Computed values

1. ordered TiFeRhGa0.5Al0.5 (P-4m2), neutral point defect V_Ti (site 2 of 2), 32-atom cell: r²SCAN (remark: doubtful) mean outward displacement of first-shell atoms from the defect site -0.057 angstrom, displacement d_max of the most displaced host atom 0.113 angstrom
2. CuGa3P2S2 (P-4m2): GGA-PBEsol (remark: without LO-TO splitting) ω_max(Γ) 383 1/cm
3. half-Heusler NbIrGe (F-43m): PBEsol+DMFT computed bandgap energy 0.63 eV
4. Sn2BO3Br (P321), on the lattice of Pb2BO3Br: GGA-PBEsol computed bandgap energy 2.64 eV
5. Pt2AgZn2, (100)-oriented film, about 7 Å thick (on the ordered crystal's own axes), with Rh for the outermost Pt: HSE computed bandgap energy 0.00 eV
6. K2NaTiF6 (Immm): HSE computed smallest valence-to-conduction band separation at the same k-point 3.26 eV
7. tetragonal YSi2(001)/ScN(100) interface: r2SCAN+rVV10 with HSE06 band edges (remark: this method failed a lab check: a barrier's change between two metals on one substrate) electron barrier height -0.0603 eV, hole barrier height 0.984 eV
8. TiCuAu (I4mm): r²SCAN Ti 3d projected DOS at the Fermi level (states/eV per Ti atom) 0.83, Cu 3d projected DOS at the Fermi level (states/eV per Cu atom) 0.052, Au 5d projected DOS at the Fermi level (states/eV per Au atom) 0.046
9. AuCu3-type NpPd3: r²SCAN Bader volume averaged over Np sites 17.9 Å^3, Bader volume averaged over Pd sites 17.5 Å^3
10. BaGaNbO5 (C2/c): r2SCAN shifted to the HSE06 gap refractive index at 589 nm for light polarized at 7° to a 2.05, refractive index n_b at 589 nm 2.06, refractive index at 589 nm nearly normal to the ab plane 2.10
11. ordered Sr2PBr0.5I0.5 (R-3m): r2SCAN+SOC effective mass of electrons 0.45 mₑ
12. Zn2P2S6 (C2/m), electron transport: HSE06 with spin–orbit coupling Seebeck coefficient S at T = 600 K and doping concentration 1e+18 cm⁻³ -467 μV K⁻¹, Seebeck coefficient S at T = 600 K and doping concentration 1e+19 cm⁻³ -276 μV K⁻¹, Seebeck coefficient S at T = 600 K and doping concentration 1e+20 cm⁻³ -143 μV K⁻¹, Seebeck coefficient S at T = 600 K and doping concentration 1e+21 cm⁻³ -117 μV K⁻¹
13. VNi4Pt (P2_1/m): r²SCAN local magnetic moment on V -0.11 Bohr magnetons, local magnetic moment on Pt 0.09 Bohr magnetons
14. ordered Mg0.2Cd0.8Te (I-4m2): r2SCAN with spin–orbit coupling undoped Seebeck coefficient at 900 K -502 μV K⁻¹
15. Rb2CeCl8 (C2/m): HSE computed smallest valence-to-conduction band separation at the same k-point 2.91 eV, computed E_g^SOC 2.82 eV
16. TiMo7 (Cmmm): PET-OMAD-S (machine-learned potential) V/N 15.3 Å³/atom
17. SrAg(SO4)2 (P-1), at 300 K: r²SCAN median MFP of heat-carrying phonons 5.7 nm, median group velocity v_g of the heat carriers 2.4 km/s, median τ of heat-carrying phonons 2.4 ps
18. PdSnS (Pca21): r²SCAN vibrational free energy at 50 K 34 meV per atom, vibrational free energy at 100 K 30 meV per atom, vibrational free energy at 200 K 13 meV per atom, vibrational free energy at 298 K -15 meV per atom, vibrational free energy at 600 K -142 meV per atom, vibrational free energy at 1000 K -371 meV per atom
19. Ag2HfF6 (P-62m): r²SCAN largest longitudinal piezoelectric stress constant 0.31 C/m², maximum longitudinal piezoelectric strain coefficient 9.6 pC/N, largest piezoelectric shear constant d 19.3 pC/N, magnitude of the hydrostatic piezoelectric coefficient d_h 0.0 pC/N, effective g_33 along the optimum direction 135 mV m/N, highest electromechanical coupling constant K² (thickness mode) 1.2 %
20. ordered Sr0.25Ca0.75HfO3 (Pm), point defect V_Ca, site 1b at 0.5 0.5 0.41, in the growth that favours it most: r2SCAN with HSE06 band edges midgap formation energy 0.12 eV
21. YNi2GeAs (I4mm): r²SCAN (remark: without LO-TO splitting) ω_max(Γ) 265 1/cm
22. La4N3S (R-3m): r²SCAN B_0 113 GPa
23. ordered Mg0.2Zn0.8S0.8Te0.2 (Imm2): GGA-PBEsol effective mass of electrons 0.16 mₑ
24. SrPd5Ga2 (Immm): r²SCAN stiffness matrix element C44 35.0 GPa, stiffness matrix element C55 64.8 GPa, stiffness matrix element C66 42.0 GPa